GGA-PBEsol run on GaAl2InO6 (No. 146) finished: conventional cell volume (hexagonal axes, 30 atoms) = 294.7 Å³
GGA-PBE run on Al3BAs4 (No. 8) finished: conventional cell volume = 336.7 Å³, number of atoms in the cell = 16